{"formula": "MnGeO₅B", "sg": "P2₁/c, No. 14", "xc": "r2SCAN+U", "V/N [Å3/atom]": 9.2}
{"formula": "BeZnTe₂", "sg": "P3m1, No. 156", "xc": "r2SCAN+rVV10", "density of states effective mass for electrons [m₀]": 1.5, "electron effective density of states (Nc) at room temperature [per cm³]": 4.8e+19, "E_CB2 − E_CB1 [eV]": 0.54, "hole effective mass [m₀]": 0.66, "valence-band density-of-states effective mass [m₀]": 1.1, "effective density of states at the valence band edge at room temperature [per cm³]": 2.9e+19}
{"formula": "AcCl3", "sg": "P63/m", "xc": "r2SCAN+rVV10", "Ac 6d electron count per atom (filled states)": 1.6, "Ac 5f electron count per atom (filled states)": 0.4, "Ac 5f-band center vs. VBM (occupied states) [eV]": -1.35, "Cl 3p electron count per atom (filled states)": 5.4, "Cl 3p-band center vs. VBM (occupied states) [eV]": -1.27}
{"formula": "ZnRu₅Ta₂B₂", "sg": "P4/mbm, No. 127", "xc": "r2SCAN", "interband ε_2 at 3 eV": 24, "interband ε_2 at 5 eV": 14}
{"formula": "Li2CdSn", "sg": "F-43m", "case": "electrons", "xc": "r2SCAN + spin-orbit coupling", "remark": "The undoped crystal's own electrons and holes change the coefficient by 10 μV/K or more up to 10²⁰ per cm³ at 300 K, up to 10²⁰ at 600 K and up to 10²¹ at 900 K, and the second set's often at heavier doping and lower temperature too. Those values, of which some even have their sign reversed, hang on the overlap, and on giving electrons and holes the same relaxation time. r2SCAN can close a real gap. HSE06 gives these bands no gap", "S (600 K, doping 1e+18 cm⁻³) [uV/K]": 33, "S (600 K, doping 1e+19 cm⁻³) [uV/K]": 29, "S (600 K, doping 1e+20 cm⁻³) [uV/K]": -11, "S (600 K, doping 1e+21 cm⁻³) [uV/K]": -110}
{"formula": "I41/amd YSi2(001) on P21/c HfO2(111)", "xc": "r2SCAN+rVV10", "shortest film–substrate distance [Å]": 2.08, "interface dipole (ID) [eV]": 0.692}
{"formula": "Hf4TaN4", "sg": "I4/m", "xc": "r2SCAN", "unscreened plasma energy of the conduction electrons [eV]": 3.70, "lowest principal unscreened plasma frequency [eV]": 2.89, "lowest plasmon energy ħω_pl [eV]": 19.46, "−Re(ε)/Im(ε) at a wavelength of 633 nm": 0.13, "solar absorptance of an opaque sample [%]": 40, "luminous transmittance T_lum for a 10 nm thin film [%]": 24}
{"formula": "FeMn₃Na₃S₈", "sg": "R3̄m, No. 166", "xc": "HSE06", "theoretical band gap in one spin channel [eV]": 2.34}
{"formula": "CuLa₃GeSe₇", "sg": "P6₃, No. 173", "case": "zirconium substituting for lanthanum (ZrLa), in the growth that favours it most", "xc": "r2SCAN+rVV10 with HSE06 band edges", "defect formation energy of the +1 charge state for E_F at the valence band edge [eV]": -0.02, "defect formation energy of the 0 charge state for E_F at the valence band edge [eV]": 1.61, "defect formation energy of the -2 charge state for E_F at the valence band edge [eV]": 5.69, "defect formation energy of the -3 charge state for E_F at the valence band edge [eV]": 7.06}
{"formula": "Zr₃PbO₄F₆", "sg": "Fm3̄m, No. 225", "case": "at 600 K", "xc": "r2SCAN", "κ_ph [W/m-K]": 1.7, "monoisotopic lattice thermal conductivity [W/m-K]": 1.7, "lattice thermal conductivity κ_L for 100 nm grains [W/m-K]": 1.6, "lattice contribution to the thermal diffusivity [mm²/s]": 0.51, "volumetric heat capacity at constant volume [MJ/(m³ K)]": 3.34, "heat-capacity-weighted anharmonic phonon linewidth as a percentage of frequency": 5.1}
{"formula": "Ti₅Si₃O", "sg": "P6₃/mcm, No. 193", "xc": "r2SCAN", "remark": "metallic, and in good metals electrons carry most of the heat", "κ_el at room temperature from the Wiedemann–Franz relation [W/m-K]": 15, "K/G": 1.38, "P-wave velocity V_P [km s⁻¹]": 8.58, "shear wave velocity [km s⁻¹]": 5.21, "average sound velocity [km s⁻¹]": 5.75, "T_D [K]": 719, "κ_min [W/m-K]": 1.9}
{"formula": "FeH₂P₂O₇", "sg": "C2/c, No. 15", "case": "at 300 K", "xc": "r2SCAN+U", "cubic-to-harmonic force ratio in percent at classical thermal displacements": 14}
{"formula": "InCuDy", "sg": "P6̄2m, No. 189", "xc": "r2SCAN", "V_zz at the In nucleus [×10²¹ V/m²]": -6.69, "electric field gradient asymmetry η at the indium nucleus": 0.08, "In quadrupolar coupling magnitude [MHz]": 125, "position of the highest-frequency peak in the indium NQR spectrum [MHz]": 20.8}
{"formula": "ordered Li₂Mg₀.₅Hg₀.₅", "sg": "P2₁/m, No. 11", "xc": "r2SCAN", "V/N [Å3/atom]": 18.2}
{"formula": "TlBa3US6", "sg": "R-3c", "xc": "r2SCAN+rVV10", "U 5f electron count per atom (filled states)": 2.8, "U 5f-band center vs. VBM (occupied states) [eV]": -1.04, "S 3p electron count per atom (filled states)": 4.9, "S 3p-band center vs. VBM (occupied states) [eV]": -1.99}
{"formula": "Nb2Cr3Si", "sg": "R-3m", "xc": "r2SCAN", "unscreened plasma energy of the conduction electrons [eV]": 3.47, "lowest plasmon energy ħω_pl [eV]": 21.36, "solar absorptance of an opaque sample [%]": 37, "luminous transmittance T_lum for a 10 nm thin film [%]": 14, "width of the photon-energy range with hyperbolic dispersion [eV]": 0.00, "mean imaginary dielectric constant ε₂ due to interband transitions at wavelengths of 800 to 2500 nm": 54}
{"formula": "ordered ZrIBr₀.₅Cl₀.₅", "sg": "P1, No. 1", "xc": "r2SCAN+D3(BJ)", "average distance from Br to its 3 nearest neighbors [Å]": 2.796}
{"formula": "AuSrAs", "sg": "P6̄m2, No. 187", "case": "+2.4% biaxial strain in the (0001) plane", "xc": "PET-OMAD-S (machine-learned potential)", "total energy per atom referenced to zero strain [meV per atom]": 15.17, "⟨σ_∥⟩ (tension positive) [GPa]": 3.979}
{"formula": "V₃Ta₃B₄", "sg": "Amm2, No. 38", "xc": "r2SCAN", "formation energy from the elements [eV per atom]": -0.79}
{"formula": "CuAu₂Sb", "sg": "P4/mmm, No. 123", "xc": "r2SCAN", "a [Å]": 3.198, "length of lattice vector c [Å]": 7.172, "crystallographic density D_x [g/cm^3]": 13.12, "nearest-neighbor distance averaged over all atoms [Å]": 2.791}
{"formula": "PdMnSc₂", "sg": "P4/mmm, No. 123", "xc": "r2SCAN", "V/N [Å3/atom]": 18.4}
{"formula": "Li2Fe3VO8", "sg": "R-3m", "xc": "r2SCAN+U", "V/N [Å3/atom]": 10.4}
{"formula": "cubic BP (110) on tetragonal MgTa₂O₆ (100)", "xc": "r2SCAN+rVV10 with HSE06 band edges", "valence band step from MgTa₂O₆ to BP [eV]": 3.79, "conduction band step from MgTa₂O₆ to BP [eV]": 1.29}
{"formula": "CaYbInS4", "sg": "Pnma", "xc": "HSE06", "theoretical electronic band gap [eV]": 2.20}